Calculated properties

Compound  Symmetry  Functional  Result
Th3Ni4Ge4  Immm  r2SCAN  conventional cell volume 407.9 Å³; number of formula units Z 2; volume per atom 18.54 Å³
Bi (elemental bismuth)  C2/m  r2SCAN+rVV10  unit cell volume 132.8 Å³; number of atoms in the cell 4; volume per atom 33.21 Å³
Na2UO4 (sodium monouranate)  P2/m  r2SCAN+rVV10  cell volume V 768.8 Å³; number of atoms in the cell 49
MgSn5O6  Cm  SevenNet-l3i5+D3(BJ) (machine-learned potential)  conventional cell volume (Z = 2) 419.7 Å³
Ga4P2AsSb  Cm  PBEsol  unit cell volume 362.3 Å³; number of atoms in the cell 16; volume per atom 22.64 Å³
Fr2K2OBr2  I4/mmm  PET-MAD-S 1.6 (machine-learned potential)  volume of the conventional unit cell (Z = 2) 526.1 Å³
SrSn3Se4  Cmmm  PBEsol  unit cell volume (Z = 2) 439.0 Å³
Ti (titanium)  Im-3m  r2SCAN  cell volume (2 atoms) 34.40 Å³
δ-tungsten mononitride  P-6m2  PBEsol  volume of the conventional unit cell 20.20 Å³; number of formula units Z 1; volume per atom 10.10 Å³
K2PdBr4 (potassium tetrabromopalladate)  P4/mmm  r2SCAN+rVV10  conventional cell volume 227.4 Å³; number of formula units Z 1
AlVTe4  P-6m2  PBE+D3(BJ)  unit cell volume (Z = 1) 150.1 Å³; volume per atom 25.02 Å³
Cd3SeTe2  P3m1  PBEsol  unit cell volume 193.5 Å³; number of formula units Z 1
Tb3Mn8Sn4  P6_3mc  PBE  unit cell volume (Z = 2) 553.2 Å³
half-Heusler HfIrBi  F-43m  r2SCAN  unit cell volume (12 atoms) 264.2 Å³
Tm2Co12P7  P-6  r2SCAN  conventional cell volume 244.2 Å³; number of formula units Z 1
AlB5As6  P-62m  rVV10  unit cell volume 246.7 Å³; number of formula units Z 1; volume per atom 20.56 Å³
Cd3HgSTe3  P3m1  r2SCAN  unit cell volume 261.8 Å³; number of atoms in the cell 8; volume per atom 32.73 Å³
Ga2NP  P-3m1  LDA  cell volume V 50.95 Å³; number of formula units Z 1
CoFeCl4  Imma  r2SCAN+rVV10  volume of the conventional unit cell 497.5 Å³; number of formula units Z 4
PbCd3SSe3  P3m1  r2SCAN  cell volume V 242.1 Å³; number of formula units Z 1
Li4Zn4AsP3  Cm  PBEsol  cell volume 361.2 Å³; number of atoms in the cell 24
Ca4Ag2CN  Amm2  PBEsol  conventional cell volume (16 atoms) 326.5 Å³
CuAlAs2P2  C2  PET-MAD-S 1.6 (machine-learned potential)  conventional cell volume (Z = 2) 230.8 Å³
Ir2PdCuB2  Cc  PBE  unit cell volume 294.5 Å³; number of formula units Z 4
InGa5P4As2  Cm  SevenNet-0 (machine-learned potential)  cell volume V (24 atoms) 542.7 Å³; volume per atom 22.61 Å³
ordered Ta0.5Nb0.5N  Imm2  PW91  conventional cell volume 87.96 Å³; number of atoms in the cell 8
Li8TiO6  R-3  rigid-ion Morse (force field)  cell volume V (hexagonal axes) 384.7 Å³; number of formula units Z 3
FeGeS2  P2_1/m  r2SCAN+rVV10  unit cell volume (Z = 2) 167.7 Å³
MoNi3Ag4  R3m  PET-OMat-S (machine-learned potential)  unit cell volume (hexagonal axes) 356.9 Å³; number of formula units Z 3; volume per atom 14.87 Å³
Ir2CuAl4  R-3m  PBEsol  cell volume V (hexagonal axes) 306.1 Å³; number of atoms in the cell 21
TiPd2  I4/mmm  r2SCAN  unit-cell volume 91.38 Å³; number of formula units Z 2
CoGaGe2  Cmcm  r2SCAN  cell volume (Z = 4) 237.9 Å³